Simulation summary

ordered AuBr₁.₅Cl₀.₅ [P1̄, triclinic]
functional: r2SCAN+rVV10
unit cell volume (12 atoms): 328.0 Å³

Rb2PbTiO4 [R3m]
functional: DFT-r2SCAN
unit cell volume (hexagonal axes): 540.5 Å³
number of atoms in the cell: 24
volume per atom: 22.52 Å³

La2Pd3Ga [Fmmm]
functional: DFT-r2SCAN
unit cell volume: 1089 Å³
number of formula units Z: 8

KWF₇ [Cmcm, orthorhombic]
functional: DFT-r2SCAN
unit cell volume: 650.2 Å³
number of formula units Z: 4

Li₂Zr₂TaN₅ [C2/m, monoclinic]
functional: DFT-r2SCAN
unit cell volume (Z = 2): 225.6 Å³

Ca₂SCl₂ [P3̄m1, trigonal]
functional: rVV10
unit cell volume (5 atoms): 127.8 Å³

Cu₂Ag [P4/nmm, tetragonal]
functional: DFT-r2SCAN
unit cell volume: 84.14 Å³
number of atoms in the cell: 6

Hg₂SiGeSe₂ [Pc, monoclinic]
functional: DFT-r2SCAN
remark: doubtful: it relaxed to a cell whose proportions differ from the given one's by over 8%
unit cell volume: 320.5 Å³
number of formula units Z: 2

Ba2La4CuPtO10 [Cmmm]
functional: DFT-r2SCAN
unit cell volume (36 atoms): 558.4 Å³

hcp Li [P6₃/mmc, hexagonal]
functional: DFT-PBE
unit cell volume: 39.56 Å³
number of atoms in the cell: 2

Y₂ScAlN₄ [I4̄m2, tetragonal]
functional: DFT-r2SCAN
unit cell volume: 200.0 Å³
number of atoms in the cell: 16

BaRh₂B₂ [I4/mmm, tetragonal]
functional: DFT-PBEsol
unit cell volume (Z = 2): 169.7 Å³
volume per atom: 16.97 Å³

CdSnZn2Te4 [I-4]
functional: HSE12+SOC
unit cell volume: 548.4 Å³
number of atoms in the cell: 16

FeMn2Ni [P4/mmm]
functional: DFT-PBE
unit cell volume (4 atoms): 42.24 Å³

MnV₂O₇ [R3̄, rhombohedral]
functional: r2SCAN+U
unit cell volume (hexagonal axes): 454.2 Å³
number of atoms in the cell: 30

PdGe2 [Cmce]
functional: DFT-PBEsol
unit cell volume: 410.1 Å³
number of atoms in the cell: 24